According to r²SCAN, CsCl-type iron monosilicide has a wavelength (dip in reflectance) of 460 nm and a reflectance (dip in reflectance) of 43 %.